Computed values

cubic ZnCd3O4 (Pm-3m)
functional: DFT (PBE)
volume of the conventional unit cell: 103.6 Å³
number of formula units Z: 1

monoclinic RbTl2In2Br5 (P2)
functional: r2SCAN+rVV10
volume of the conventional unit cell (Z = 1): 315.8 Å³

cubic SrZn5 (F-43m)
functional: DFT-LDA
volume of the conventional unit cell (24 atoms): 413.5 Å³

orthorhombic MgScAlO4 (Imma)
functional: OFR2
volume of the conventional unit cell: 298.6 Å³
number of atoms in the cell: 28